First-principles data

* La4AsPBr4 (space group C2/m): vdW-DF3-opt1 unit cell volume 625.1 Å³, number of formula units Z 2
* WTaC2 (space group R-3m, no. 166): PET-OMat-S (machine-learned potential) unit cell volume (hexagonal axes, 12 atoms) 130.2 Å³
* AlCuPtAs (space group Pmn21, no. 31): MACE-MPA-0 (machine-learned potential) (remark: doubtful: it relaxed to a cell whose proportions differ from the given one's by over 8%) unit cell volume 126.0 Å³, number of formula units Z 2
* AuNiCa2N (space group P4/mmm, no. 123): BLYP unit cell volume (Z = 1) 95.32 Å³
* gadolinium vanadate (GdVO4) (space group P4/nbm, no. 125): DFT-r2SCAN unit cell volume 144.9 Å³, number of atoms in the cell 12, volume per atom 12.07 Å³
* NaLiCu2O2 (space group Immm): DFT-PBEsol unit cell volume 319.0 Å³, number of formula units Z 4, volume per atom 13.29 Å³
* SnTiNa4O6 (space group C2, no. 5): DFT-PBEsol unit cell volume 556.1 Å³, number of atoms in the cell 48
* TaK3Se4 (space group I-42m, no. 121): PET-OMAD-S (machine-learned potential) unit cell volume (Z = 2) 644.6 Å³
* ZrMg2O4 (space group Pbam, no. 55): DFT-r2SCAN unit cell volume (Z = 2) 160.4 Å³
* Ni9CeSi4 (space group I4/mcm, no. 140): DFT-r2SCAN unit cell volume 680.4 Å³, number of formula units Z 4
* AlNb4SiN2 (space group P-6m2, no. 187): PET-MAD-S 1.6 (machine-learned potential) unit cell volume (Z = 1) 109.6 Å³
* AlRe2B2 (space group Cmmm, no. 65): DFT-PBEsol unit cell volume 105.1 Å³, number of formula units Z 2
* Ni2PtFe (space group Pmm2, no. 25): SevenNet-l3i5 (machine-learned potential) unit cell volume 149.6 Å³, number of atoms in the cell 12
* BaGd2MgO5 (space group P4/mbm): DFT-r2SCAN unit cell volume (Z = 2) 253.8 Å³, volume per atom 14.10 Å³
* Sc2BaOF6 (space group Cmmm, no. 65): DFT-r2SCAN unit cell volume (40 atoms) 561.2 Å³
* SnZrS3 (space group Pnma, no. 62): r²SCAN+D4 unit cell volume (Z = 4) 485.8 Å³, volume per atom 24.29 Å³
* Rh3Cu2LiS6 (space group R-3, no. 148): PET-OMat-S (machine-learned potential) unit cell volume (hexagonal axes, 36 atoms) 556.2 Å³
* PbGaZn2Li (space group I-4m2, no. 119): DFT-r2SCAN unit cell volume (10 atoms) 212.3 Å³, volume per atom 21.23 Å³
* Sn2Pt3Ti3Ge (space group P3m1, no. 156): DFT-r2SCAN unit cell volume 171.2 Å³, number of atoms in the cell 9
* AlCuMg (space group I4mm, no. 107): rev-vdW-DF2 unit cell volume 95.33 Å³, number of atoms in the cell 6
* ZrHfS2Te2 (space group Cm, no. 8): rVV10 unit cell volume (12 atoms) 330.5 Å³
* CuLaAs (space group P63/mmc, no. 194): HISS unit cell volume 128.8 Å³, number of formula units Z 2, volume per atom 21.47 Å³
* AgAuPtY (space group I-4m2, no. 119): DFT-HSE06 unit cell volume 149.8 Å³, number of atoms in the cell 8
* o-MAX AlMo2ScC2: DFT-r2SCAN unit cell volume (12 atoms) 152.8 Å³
* BaCuSnO4 (space group I4mm): revPBE unit cell volume (14 atoms) 204.2 Å³
* K2Te (space group Pnma): MACE-MPA-0 (machine-learned potential) unit cell volume (Z = 4) 494.8 Å³
* TiNb6Au (space group Amm2): PET-MAD-S 1.6 (machine-learned potential) unit cell volume 285.0 Å³, number of formula units Z 2, volume per atom 17.81 Å³
* Rb2BaCa2HfO6 (space group C2/m): HSEsol unit cell volume (Z = 2) 377.0 Å³, volume per atom 15.71 Å³
* germanium (Ge) (space group C2/m, no. 12): Tersoff (force field) unit cell volume (16 atoms) 383.4 Å³, volume per atom 23.96 Å³
* α-quartz silica: non-SCC DFTB (tight binding) unit cell volume 110.6 Å³, number of formula units Z 3
* simple cubic arsenic: SevenNet-0 (machine-learned potential) unit cell volume (1 atom) 20.32 Å³, volume per atom 20.32 Å³
* 3R-calcium digermanide: DFT-r2SCAN unit cell volume (hexagonal axes, Z = 3) 215.2 Å³